DFT results

Compound  Symmetry  Method  Remark  Formation enthalpy [eV/atom]
Ba4Ca3ScSb4  I-42m  HSE06  -  -0.9
Hf$_2$ZrV$_9$  R$\bar{3}$m  r²SCAN  -  0.1
lithium monophosphide  P2$_1$/c  r²SCAN  -  -0.6
KNaAgBr$_3$  P2$_1$/m  r2SCAN+rVV10  -  -1.4
(H$_3$O)Fe$_2$O(AsF$_5$)(AsF$_6$)$_3$F$_2$  C2/m  r2SCAN+U+rVV10  -  -2.2
Sc$_6$Co$_2$Ru$_3$  Immm  LDA  doubtful: it includes the strain energy of another functional's geometry  -0.4
BaLuCuFeO$_5$  P4mm  r2SCAN+U  -  -2.5
EuPtTiTe$_5$  P$\bar{1}$  r²SCAN  -  -0.8
CdInGaSiO$_6$  R3  optB88-vdW  -  -2.0
calcite-type gallium borate  -  r2SCAN0  -  -2.4
Li$_2$YScS$_4$  P2/m  r²SCAN  -  -2.1
orthorhombic SrCuO$_2$  -  GGA-PBEsol  doubtful  -1.7
Bi$_2$Ge$_3$S$_6$  C2/m  r²SCAN  -  -0.3
TiSn$_5$In$_2$O$_2$  I4/mmm  GGA-PBEsol  -  -0.4
In2Ru2O7  Fd-3m  r²SCAN  -  -1.4
cubic double perovskite barium magnesium tungstate  -  r²SCAN  -  -3.0